DFT results

| crystal | symmetry | theory | Sommerfeld coefficient γ [mJ/(mol K²)] |
|---|---|---|---|
| Mn4BC | I422, tetragonal | PBEsol+DMFT | 25.248 |